Computed values

| Compound | Space group | Theory | Remark | T_N (HSE06, fit to magnetic configurations) [K] | experiment |
|---|---|---|---|---|---|
| triclinic TiFeO3 | #2 | HSE06 fit to orders, Monte Carlo | classical, and 57 K with the quantum factor | 38 | TiFeO3 (ilmenite, R-3): Néel temperature = 55 K (approximate) |